Simulation summary

compound, space group, case, theory, remark, result
tetragonal Tl₂TeBr₆, "P4/mnc, No. 128", hole carriers, HSE06 with spin–orbit coupling, -, Seebeck coefficient at 300 K and a carrier concentration of 1e+18 cm⁻³ 726 uV/K; Seebeck coefficient at 300 K and a carrier concentration of 1e+19 cm⁻³ 528 uV/K; Seebeck coefficient at 300 K and a carrier concentration of 1e+20 cm⁻³ 330 uV/K; Seebeck coefficient at 300 K and a carrier concentration of 1e+21 cm⁻³ 133 uV/K
Ag2CuPS4, I-4, holes, HSE06 with spin–orbit coupling, -, Seebeck coefficient at 300 K and a carrier concentration of 1e+18 cm⁻³ 624 uV/K; Seebeck coefficient at 300 K and a carrier concentration of 1e+19 cm⁻³ 428 uV/K; Seebeck coefficient at 300 K and a carrier concentration of 1e+20 cm⁻³ 248 uV/K; Seebeck coefficient at 300 K and a carrier concentration of 1e+21 cm⁻³ 124 uV/K
cubic ordered AlSb₀.₂₅As₀.₇₅, "P4̄3m, No. 215", hole carriers, r²SCAN with spin–orbit coupling, "The undoped crystal's own electrons and holes change the coefficient by 10 μV/K or more up to 10¹⁸ per cm³ at 900 K, and the second set's often at heavier doping and lower temperature too. Those values hang on the gap, and on giving electrons and holes the same relaxation time. r2SCAN usually makes a gap too narrow. HSE06 gives these bands a gap of 1.21 eV", Seebeck coefficient at 300 K and a carrier concentration of 1e+18 cm⁻³ 471 uV/K; Seebeck coefficient at 300 K and a carrier concentration of 1e+19 cm⁻³ 277 uV/K; Seebeck coefficient at 300 K and a carrier concentration of 1e+20 cm⁻³ 117 uV/K; Seebeck coefficient at 300 K and a carrier concentration of 1e+21 cm⁻³ 43 uV/K
KNbF6, P42/mcm, electrons, HSE06 with spin–orbit coupling, "The electrons are so heavy that they may hop rather than move in bands, which the calculation assumes", Seebeck coefficient at 300 K and a carrier concentration of 1e+18 cm⁻³ -853 uV/K; Seebeck coefficient at 300 K and a carrier concentration of 1e+19 cm⁻³ -654 uV/K; Seebeck coefficient at 300 K and a carrier concentration of 1e+20 cm⁻³ -456 uV/K; Seebeck coefficient at 300 K and a carrier concentration of 1e+21 cm⁻³ -255 uV/K
orthorhombic TbLiO₂, "Pnma, No. 62", hole carriers, r²SCAN with spin–orbit coupling, "The holes are so heavy that they may hop rather than move in bands, which the calculation assumes", Seebeck coefficient at 300 K and a carrier concentration of 1e+18 cm⁻³ 799 uV/K; Seebeck coefficient at 300 K and a carrier concentration of 1e+19 cm⁻³ 601 uV/K; Seebeck coefficient at 300 K and a carrier concentration of 1e+20 cm⁻³ 403 uV/K; Seebeck coefficient at 300 K and a carrier concentration of 1e+21 cm⁻³ 209 uV/K
Sr5CaSe6, C2/m, holes, HSE06 with spin–orbit coupling, -, Seebeck coefficient at 300 K and a carrier concentration of 1e+18 cm⁻³ 494 uV/K; Seebeck coefficient at 300 K and a carrier concentration of 1e+19 cm⁻³ 299 uV/K; Seebeck coefficient at 300 K and a carrier concentration of 1e+20 cm⁻³ 126 uV/K; Seebeck coefficient at 300 K and a carrier concentration of 1e+21 cm⁻³ 36 uV/K
orthorhombic ZrGeTe₄, "Cmc2₁, No. 36", hole carriers, r²SCAN with spin–orbit coupling, "The undoped crystal's own electrons and holes change the coefficient by 10 μV/K or more up to 10¹⁹ per cm³ at 600 K and up to 10¹⁹ at 900 K, and the second set's often at heavier doping and lower temperature too. Those values, of which some even have their sign reversed, hang on the gap, and on giving electrons and holes the same relaxation time. r2SCAN usually makes a gap too narrow. HSE06 gives these bands a gap of 0.62 eV", Seebeck coefficient at 300 K and a carrier concentration of 1e+18 cm⁻³ 382 uV/K; Seebeck coefficient at 300 K and a carrier concentration of 1e+19 cm⁻³ 197 uV/K; Seebeck coefficient at 300 K and a carrier concentration of 1e+20 cm⁻³ 82 uV/K; Seebeck coefficient at 300 K and a carrier concentration of 1e+21 cm⁻³ 36 uV/K
HfZrON2, I4mm, electrons, r²SCAN with spin–orbit coupling, -, Seebeck coefficient at 300 K and a carrier concentration of 1e+18 cm⁻³ -501 uV/K; Seebeck coefficient at 300 K and a carrier concentration of 1e+19 cm⁻³ -304 uV/K; Seebeck coefficient at 300 K and a carrier concentration of 1e+20 cm⁻³ -116 uV/K; Seebeck coefficient at 300 K and a carrier concentration of 1e+21 cm⁻³ -15 uV/K
trigonal V₂Mg₄O₉, "P3̄c1, No. 165", hole carriers, r²SCAN with spin–orbit coupling, -, Seebeck coefficient at 300 K and a carrier concentration of 1e+18 cm⁻³ 738 uV/K; Seebeck coefficient at 300 K and a carrier concentration of 1e+19 cm⁻³ 540 uV/K; Seebeck coefficient at 300 K and a carrier concentration of 1e+20 cm⁻³ 347 uV/K; Seebeck coefficient at 300 K and a carrier concentration of 1e+21 cm⁻³ 174 uV/K
monoclinic lanthanum beryllate (La₂Be₂O₅), "C2/c, No. 15", n-type carriers, r²SCAN with spin–orbit coupling, -, Seebeck coefficient at 300 K and a carrier concentration of 1e+18 cm⁻³ -669 uV/K; Seebeck coefficient at 300 K and a carrier concentration of 1e+19 cm⁻³ -471 uV/K; Seebeck coefficient at 300 K and a carrier concentration of 1e+20 cm⁻³ -276 uV/K; Seebeck coefficient at 300 K and a carrier concentration of 1e+21 cm⁻³ -102 uV/K
monoclinic copper germanium selenide (Cu₂GeSe₃), "Cc, No. 9", n-type carriers, r²SCAN with spin–orbit coupling, "The undoped crystal's own electrons and holes change the coefficient by 10 μV/K or more up to 10¹⁸ per cm³ at 300 K, up to 10²⁰ at 600 K and up to 10²⁰ at 900 K, and the second set's often at heavier doping and lower temperature too. Those values hang on the gap, and on giving electrons and holes the same relaxation time. r2SCAN usually makes a gap too narrow. HSE06 gives these bands a gap of 0.42 eV", Seebeck coefficient at 300 K and a carrier concentration of 1e+18 cm⁻³ -84 uV/K; Seebeck coefficient at 300 K and a carrier concentration of 1e+19 cm⁻³ -139 uV/K; Seebeck coefficient at 300 K and a carrier concentration of 1e+20 cm⁻³ -86 uV/K; Seebeck coefficient at 300 K and a carrier concentration of 1e+21 cm⁻³ -35 uV/K
rhombohedral BaTiO3, R3m, holes, HSE06 with spin–orbit coupling, -, Seebeck coefficient at 300 K and a carrier concentration of 1e+18 cm⁻³ 741 uV/K; Seebeck coefficient at 300 K and a carrier concentration of 1e+19 cm⁻³ 542 uV/K; Seebeck coefficient at 300 K and a carrier concentration of 1e+20 cm⁻³ 346 uV/K; Seebeck coefficient at 300 K and a carrier concentration of 1e+21 cm⁻³ 160 uV/K
hexagonal gallium(II) sulfide (GaS), "P6̄m2, No. 187", hole carriers, HSE06 with spin–orbit coupling, -, Seebeck coefficient at 300 K and a carrier concentration of 1e+18 cm⁻³ 496 uV/K; Seebeck coefficient at 300 K and a carrier concentration of 1e+19 cm⁻³ 300 uV/K; Seebeck coefficient at 300 K and a carrier concentration of 1e+20 cm⁻³ 122 uV/K
tetragonal MgNaAs, "P4/nmm, No. 129", n-type carriers, r²SCAN with spin–orbit coupling, -, Seebeck coefficient at 300 K and a carrier concentration of 1e+18 cm⁻³ -268 uV/K; Seebeck coefficient at 300 K and a carrier concentration of 1e+19 cm⁻³ -104 uV/K; Seebeck coefficient at 300 K and a carrier concentration of 1e+20 cm⁻³ -36 uV/K
orthorhombic CaB₂S₄, "Cccm, No. 66", hole carriers, r²SCAN with spin–orbit coupling, -, Seebeck coefficient at 300 K and a carrier concentration of 1e+18 cm⁻³ 563 uV/K; Seebeck coefficient at 300 K and a carrier concentration of 1e+19 cm⁻³ 367 uV/K; Seebeck coefficient at 300 K and a carrier concentration of 1e+20 cm⁻³ 185 uV/K; Seebeck coefficient at 300 K and a carrier concentration of 1e+21 cm⁻³ 53 uV/K
monoclinic ZrCu₂Te₂Se, "C2/m, No. 12", hole carriers, r²SCAN with spin–orbit coupling, "The undoped crystal's own electrons and holes change the coefficient by 10 μV/K or more up to 10¹⁸ per cm³ at 300 K, up to 10¹⁹ at 600 K and up to 10²⁰ at 900 K, and the second set's often at heavier doping and lower temperature too. Those values hang on the gap, and on giving electrons and holes the same relaxation time. r2SCAN usually makes a gap too narrow. HSE06 gives these bands a gap of 0.60 eV", Seebeck coefficient at 300 K and a carrier concentration of 1e+18 cm⁻³ 388 uV/K; Seebeck coefficient at 300 K and a carrier concentration of 1e+19 cm⁻³ 216 uV/K; Seebeck coefficient at 300 K and a carrier concentration of 1e+20 cm⁻³ 73 uV/K; Seebeck coefficient at 300 K and a carrier concentration of 1e+21 cm⁻³ 34 uV/K